At the r2SCAN+rVV10 with HSE06 band edges level, Pt(111) on C(001) (diamond structure) shows an electron barrier height of 4.50 eV.
According to DD-r2SCANH with spin-orbit coupling, ordered Mg₀.₅Cd₀.₅S (I4̄2d, #122) has a difference between the lowest direct and fundamental band gaps (E_dir − Eg) in DD-r2SCANH of 0.00 eV.
At the r²SCAN level, La₄Ag₂O (I4/mmm, #139) shows a shear modulus of 19 GPa and an E-modulus of 52 GPa.
At the SCAN level, RbCdSb (P63/mmc) (on the lattice of CsCdSb) shows a computed energy band gap of 0.00 eV.
At the r2SCAN with HSE06 band edges level, Ni on In's site in InAl7N8 (Cm) (in equilibrium with the phases into which the crystal would decompose) shows a formation energy with the Fermi level at midgap of 1.78 eV.
At the PBE level, Cs₃Nb₂AsSe₁₁ (Cc, #9) shows an a-axis lattice constant of 15.591 Å, a b-axis length of 14.461 Å, a unit-cell edge length c of 10.457 Å and a lattice parameter β of 96.53 deg.
At the PBEsol level, BaPtCuGe₂ (I4̄m2, #119) shows a lowest zone-center optical phonon frequency (negative if imaginary) of -35.35 cm-1.
At the r2SCAN+rVV10 level, K₃GeTe₃ (C2/c, #15) shows a formation energy from the elements of -0.95 eV atom⁻¹.
At the r2SCAN+U shifted to the HSE06 gap level, AgCoPtO₄ (Imma, #74) shows a computed offset of the absorption onset above the band gap of 0.19 eV, a threshold energy for direct absorption of 10 per micrometer of 2.79 eV, a direct contribution to the absorption coefficient at 589 nm of 0.00 per μm and a maximum theoretical PV efficiency for a 0.5-micrometer-thick absorber (direct absorption only) of 9.9 %.
According to r²SCAN, Ta₂CoP (P2₁/m, #11) has an average cobalt spin moment with its induced spin polarisation included of 0.45 μ_B.
According to PBEsol, Ga₆AlAsSb₆ (Imm2, #44) (-1% uniaxial strain along [100]) has a lowest zone-center optical phonon frequency (negative if imaginary) of 37.67 cm-1.
At the PET-OMAD-S (machine-learned potential) level, CdHg₃Zn₂Se₆ (Cm, #8) shows a polycrystalline transverse sound velocity of 1.588 km/s and a Debye temperature from elastic constants of 178.5 K.
As measured, InAs (F-43m) has a density of 5.67 g/cm³ (zincblende, 300 K) and a cohesive energy of 2.82 eV per atom (enthalpy of atomisation). At the r²SCAN level, InAs shows a theoretical density of 5.53 g/cm^3, a signed distance to the hull of all other phases (positive above) of -309 meV per atom and a cohesion energy of 3.02 eV atom⁻¹.
According to r²SCAN, Ni₃InAs (Pmmn, #59) has a formation energy from the elements of -0.21 eV atom⁻¹.
According to r2SCAN+rVV10, ordered CrSe₁.₅S₀.₅ (P3m1, #156) (at 300 K) has a median vg (heat carriers, highest-κ direction) of 2.5 km/s and a median phonon scattering time for heat-carrying modes in the direction of best heat conduction of 29 ps.
At the r2SCAN+rVV10 level, InSnSe₃ (P1̄, #2) shows a ⟨q_Bader⟩(In) of 1.14 e, a ⟨q_Bader⟩(Sn) of 1.14 e and a ⟨q_Bader⟩(Se) of -0.76 e.
According to r²SCAN, GaTiSbO₆ (P4₂nm, #102) has an average energy of the polar longitudinal-optic modes of 84 meV.
According to r²SCAN, LiAuF₄ (C2/c, #15) has an average energy of the polar longitudinal-optic modes of 58 meV.
According to r²SCAN, Ca₂CoCuN (P4/mmm, #123) has an unscreened plasma frequency of 3.29 eV, an rms electron group velocity at EF of 4.20 ×10⁵ m/s, a ρ0 × λ of 20.3 ×10⁻¹⁶ Ω m², a ħω_p,min of 3.11 eV, a max. plasma freq. of 3.61 eV and a ρλ along the most favorable axis of 19.8 ×10⁻¹⁶ Ω m².
At the r2SCAN+rVV10 level, KHgRuCl₆ (P312, #149) shows an electron effective mass of 4.20 m_0.
At the LAK level, B2 CoAl (Pm-3m) shows an elastic stiffness constant C33 of 262 GPa, an elastic stiffness constant C44 of 149 GPa and an elastic stiffness constant C66 of 149 GPa.
According to r2SCAN+D3(BJ), a (100) slab of YPdBC (P4/nmm, #129) (7.4 Å film) has a near-Fermi-level density of states (DOS, window half-width ≈ 0.2 eV) of 0.252 states/eV per atom.
According to r2SCAN+rVV10, the (103) surface of V2O5 (Pnma) (ending in 2 O (out of VO2) over O (out of VO2), O, O, V, V, VO (out of VO2), V (out of VO2) and 2 O) has an occupied surface-state level above the bulk VBM of 0.86 eV, an energy separation of unfilled surface states below the conduction-band bottom of 0.15 eV and a half the trace of the surface stress tensor (tensile positive) of 1.2 N/m.
According to r²SCAN, Ir₆Zn₅Si (Immm, #71) has a ρλ product along the least favorable axis of 11.2 ×10⁻¹⁶ Ω m².
According to r²SCAN, ScRu₂Si (Fm3̄m, #225) has a shear modulus of 77.7 GPa, an E-modulus of 208 GPa, a Poisson's ratio of 0.34, a theoretical density of 8.13 g/cm^3, a bulk modulus of 212 GPa and an elastic anisotropy index Aᵁ of 0.33.
According to r2SCAN with HSE06 band edges, antimony-site vanadium in AgGeSbO₅ (C2/c, #15) has a number of unpaired spins in charge state 0 of 0.00 and a number of unpaired spins in charge state -1 of 1.
At the r2SCAN+rVV10 level, MnAu₃Cd (P2₁/m, #11) (remark: doubtful: it includes the strain energy of another functional's geometry) shows a formation energy from the elements of -0.24 eV atom⁻¹.
According to HSE06, ordered LuW₀.₅Mo₀.₅ (P4mm, #99) (remark: doubtful: it includes the strain energy of another functional's geometry) has a formation energy from the elements of 0.20 eV atom⁻¹.
According to HSE06, NaLaHgF₆ (P3, #143) has a computed energy band gap of 5.39 eV.
According to r2SCAN+rVV10, YInSn₂Cl₈ (P1̄, #2) has an E_above_hull of 62 meV per atom, a cohesion energy of 3.67 eV atom⁻¹, a theoretical density of 3.39 g/cm^3 and a formation energy with SOC of -1.625 eV atom⁻¹.
According to r²SCAN, RhSnSb (P2₁/c, #14) has a per-atom electron population of the occupied Rh(4d) states of 8.4, an EF-referenced center of mass of the occupied Rh 4d partial DOS of -2.62 eV, a per-atom electron population of the occupied Sn(5s) states of 1.5, an EF-referenced center of mass of the occupied Sn 5s partial DOS of -7.00 eV, a per-atom electron population of the occupied Sn(5p) states of 2.4 and an EF-referenced center of mass of the occupied Sn 5p partial DOS of -3.05 eV.
At the LDA level, a (100) slab of CaNiSi₃ (I4mm, #107) (4.0 Å film) shows a work function φ of 4.07 eV.